{"compound": "orthorhombic K2PbCu(NO2)6", "space_group": "Fmmm, #69", "method": "r2SCAN and HSE06", "strongest infrared line [cm-1]": 1343, "strongest infrared line's intensity [km/mol]": 1499, "total infrared intensity [km/mol]": 7692, "highest polar longitudinal frequency [cm-1]": 1396}
{"compound": "Na2Ni(SO4)2·4H2O", "space_group": "P21/c", "method": "r2SCAN+U and HSE06", "strongest infrared line [cm-1]": 3523, "strongest infrared line's intensity [km/mol]": 2092, "total infrared intensity [km/mol]": 19419, "highest polar longitudinal frequency [cm-1]": 3552}
{"compound": "tetragonal Ca3Cu2O4Cl2", "space_group": "I4/mmm, #139", "method": "r2SCAN and HSE06", "strongest infrared line [cm-1]": 615, "strongest infrared line's intensity [km/mol]": 2164, "total infrared intensity [km/mol]": 5562, "highest polar longitudinal frequency [cm-1]": 690}
{"compound": "hexagonal GaVO3", "space_group": "P63/mmc, #194", "method": "r2SCAN+U and HSE06", "strongest infrared line [cm-1]": 427, "strongest infrared line's intensity [km/mol]": 2027, "total infrared intensity [km/mol]": 3902, "highest polar longitudinal frequency [cm-1]": 761}
{"compound": "rhombohedral Y3BiRu4O14", "space_group": "R-3m, #166", "method": "PBEsol+U", "strongest infrared line [cm-1]": 570, "strongest infrared line's intensity [km/mol]": 7416, "total infrared intensity [km/mol]": 24813, "highest polar longitudinal frequency [cm-1]": 679}
{"compound": "rhombohedral K3B6O10Br", "space_group": "R3m, #160", "method": "r²SCAN", "strongest infrared line [cm-1]": 1324, "strongest infrared line's intensity [km/mol]": 4290, "total infrared intensity [km/mol]": 15982, "highest polar longitudinal frequency [cm-1]": 1436}
{"compound": "CrTiF6", "space_group": "P-1", "method": "r2SCAN+U and HSE06", "strongest infrared line [cm-1]": 512, "strongest infrared line's intensity [km/mol]": 1049, "total infrared intensity [km/mol]": 3557, "highest polar longitudinal frequency [cm-1]": 711}
{"compound": "monoclinic C4H14Cl2NO8Sm", "space_group": "P21, #4", "method": "r2SCAN+rVV10 and r2SCAN", "strongest infrared line [cm-1]": 3548, "strongest infrared line's intensity [km/mol]": 2440, "total infrared intensity [km/mol]": 23008, "highest polar longitudinal frequency [cm-1]": 3597}
{"compound": "cubic Ca3PN", "space_group": "Pm-3m, #221", "method": "r²SCAN", "strongest infrared line [cm-1]": 388, "strongest infrared line's intensity [km/mol]": 3403, "total infrared intensity [km/mol]": 5757, "highest polar longitudinal frequency [cm-1]": 498}
{"compound": "MoO(PO4)", "space_group": "Cc", "method": "r2SCAN+U and HSE06", "strongest infrared line [cm-1]": 978, "strongest infrared line's intensity [km/mol]": 2334, "total infrared intensity [km/mol]": 8922, "highest polar longitudinal frequency [cm-1]": 1185}
{"compound": "hexagonal Dy3WO6(BO3)", "space_group": "P63, #173", "method": "r²SCAN", "strongest infrared line [cm-1]": 1346, "strongest infrared line's intensity [km/mol]": 2372, "total infrared intensity [km/mol]": 12733, "highest polar longitudinal frequency [cm-1]": 1384}
{"compound": "orthorhombic In4Se3", "space_group": "Pnnm, #58", "method": "r2SCAN+rVV10 and r2SCAN", "strongest infrared line [cm-1]": 103, "strongest infrared line's intensity [km/mol]": 279, "total infrared intensity [km/mol]": 1852, "highest polar longitudinal frequency [cm-1]": 223}
{"compound": "stannite Cu2ZnSiTe4", "method": "r2SCAN+rVV10 and r2SCAN", "strongest infrared line [cm-1]": 324, "strongest infrared line's intensity [km/mol]": 403, "total infrared intensity [km/mol]": 975, "highest polar longitudinal frequency [cm-1]": 358}
{"compound": "rhombohedral RbNdS2", "space_group": "R-3m, #166", "method": "r2SCAN+rVV10 and r2SCAN", "strongest infrared line [cm-1]": 169, "strongest infrared line's intensity [km/mol]": 1217, "total infrared intensity [km/mol]": 1501, "highest polar longitudinal frequency [cm-1]": 287}
{"compound": "orthorhombic Ca2MgSe3", "space_group": "Immm, #71", "method": "r²SCAN", "strongest infrared line [cm-1]": 193, "strongest infrared line's intensity [km/mol]": 600, "total infrared intensity [km/mol]": 2158, "highest polar longitudinal frequency [cm-1]": 285}
{"compound": "Rb2V3O8", "space_group": "P4bm", "method": "r2SCAN+U and HSE06", "strongest infrared line [cm-1]": 809, "strongest infrared line's intensity [km/mol]": 3434, "total infrared intensity [km/mol]": 9997, "highest polar longitudinal frequency [cm-1]": 1050}
{"compound": "YO(OH)", "space_group": "P21/m", "method": "r²SCAN", "strongest infrared line [cm-1]": 350, "strongest infrared line's intensity [km/mol]": 668, "total infrared intensity [km/mol]": 2477, "highest polar longitudinal frequency [cm-1]": 3813}
{"compound": "orthorhombic BiMg2VO6", "space_group": "Cmcm, #63", "method": "r²SCAN", "strongest infrared line [cm-1]": 755, "strongest infrared line's intensity [km/mol]": 1272, "total infrared intensity [km/mol]": 7186, "highest polar longitudinal frequency [cm-1]": 983}